{"formula": "Cs2PdN12", "sg": "P21/c, No. 14", "case": "N vacancy, 4e (0.16, 0.68, 0.63), μ_i from equilibrium with the host's decomposition phases", "xc": "r2SCAN with HSE06 band edges", "remark": "Its formation energy is below zero at every Fermi level, so either the crystal takes up this defect in bulk, or a competing phase that would limit it isn't listed", "formation energy in the +1 charge state with the Fermi level at the valence band maximum [eV]": -2.55, "formation energy in the 0 charge state with the Fermi level at the valence band maximum [eV]": -1.00, "formation energy in the -1 charge state with the Fermi level at the valence band maximum [eV]": 1.70}
{"formula": "Zn3BeSe4", "sg": "I-42m", "case": "Se vacancy, in the growth that favours it most", "xc": "r2SCAN with HSE06 band edges", "formation energy in the +2 charge state with the Fermi level at the valence band maximum [eV]": -0.48, "formation energy in the +1 charge state with the Fermi level at the valence band maximum [eV]": 1.21, "formation energy in the 0 charge state with the Fermi level at the valence band maximum [eV]": 2.02, "formation energy in the -1 charge state with the Fermi level at the valence band maximum [eV]": 4.69, "formation energy in the -2 charge state with the Fermi level at the valence band maximum [eV]": 7.17, "formation energy in the -3 charge state with the Fermi level at the valence band maximum [eV]": 10.86}
{"formula": "BeZnSe2", "sg": "I-42d, No. 122", "case": "Li-for-Be substitution, growth conditions giving the lowest defect formation energy", "xc": "r2SCAN with HSE06 band edges", "remark": "further charges may be stable", "formation energy in the 0 charge state with the Fermi level at the valence band maximum [eV]": 1.31, "formation energy in the -1 charge state with the Fermi level at the valence band maximum [eV]": 1.54}
{"formula": "HgMg3Se4", "sg": "P-43m, No. 215", "case": "Mg antisite on the Hg site, growth conditions giving the lowest defect formation energy", "xc": "r2SCAN+rVV10 with HSE06 band edges", "formation energy in the +2 charge state with the Fermi level at the valence band maximum [eV]": 0.86, "formation energy in the 0 charge state with the Fermi level at the valence band maximum [eV]": -0.06}
{"formula": "IrSiS", "sg": "P21/c, No. 14", "case": "P-for-S substitution, growth conditions giving the lowest defect formation energy", "xc": "r2SCAN with HSE06 band edges", "formation energy in the 0 charge state with the Fermi level at the valence band maximum [eV]": 1.98, "formation energy in the -1 charge state with the Fermi level at the valence band maximum [eV]": 2.19}
{"formula": "IrS2", "sg": "Pnma, No. 62", "case": "Ir vacancy, 4c site at fractional coordinates (0.3, 0.25, 0.06), growth optimized for forming this defect", "xc": "r2SCAN with HSE06 band edges", "remark": "further charges may be stable", "formation energy in the -1 charge state with the Fermi level at the valence band maximum [eV]": 1.87, "formation energy in the -2 charge state with the Fermi level at the valence band maximum [eV]": 2.74, "formation energy in the -3 charge state with the Fermi level at the valence band maximum [eV]": 3.85}
{"formula": "petedunnite (ZnCaSi2O6)", "case": "Li-for-Ca substitution, growth conditions giving the lowest defect formation energy", "xc": "r2SCAN with HSE06 band edges", "remark": "further charges may be stable", "formation energy in the 0 charge state with the Fermi level at the valence band maximum [eV]": 1.73, "formation energy in the -1 charge state with the Fermi level at the valence band maximum [eV]": 3.01}
{"formula": "Cu2ZnSnS4", "sg": "I-42m", "case": "Zn vacancy, in the growth that favours it most", "xc": "r2SCAN with HSE06 band edges", "remark": "further charges may be stable", "formation energy in the -1 charge state with the Fermi level at the valence band maximum [eV]": 2.25, "formation energy in the -2 charge state with the Fermi level at the valence band maximum [eV]": 2.51}
{"formula": "B1 KH", "case": "interstitial H, in equilibrium with the host's decomposition products", "xc": "r2SCAN with HSE06 band edges", "remark": "further charges may be stable", "formation energy in the +1 charge state with the Fermi level at the valence band maximum [eV]": -1.10, "formation energy in the 0 charge state with the Fermi level at the valence band maximum [eV]": 2.04, "formation energy in the -1 charge state with the Fermi level at the valence band maximum [eV]": 4.97}
{"formula": "Sr2GaTaO6", "sg": "I4/m", "case": "Ho on Sr's site, in the growth that favours it most", "xc": "r2SCAN with HSE06 band edges", "remark": "further charges may be stable", "formation energy in the +1 charge state with the Fermi level at the valence band maximum [eV]": -2.31, "formation energy in the 0 charge state with the Fermi level at the valence band maximum [eV]": 2.37, "formation energy in the -1 charge state with the Fermi level at the valence band maximum [eV]": 8.54}
{"formula": "CaTe3O8", "sg": "C2/c, No. 15", "case": "Te vacancy, 8f site at (0.22, 0.09, 0.86), most favorable growth conditions for the defect", "xc": "r2SCAN with HSE06 band edges", "remark": "further charges may be stable", "formation energy in the +3 charge state with the Fermi level at the valence band maximum [eV]": 3.87, "formation energy in the +2 charge state with the Fermi level at the valence band maximum [eV]": 4.47, "formation energy in the +1 charge state with the Fermi level at the valence band maximum [eV]": 5.14, "formation energy in the 0 charge state with the Fermi level at the valence band maximum [eV]": 5.68, "formation energy in the -2 charge state with the Fermi level at the valence band maximum [eV]": 8.59}
{"formula": "berlinite (AlPO4)", "sg": "P3121", "case": "Ti on Al's site, in the growth that favours it most", "xc": "r2SCAN with HSE06 band edges", "formation energy in the +1 charge state with the Fermi level at the valence band maximum [eV]": -3.04, "formation energy in the -1 charge state with the Fermi level at the valence band maximum [eV]": 7.32, "formation energy in the -2 charge state with the Fermi level at the valence band maximum [eV]": 13.99}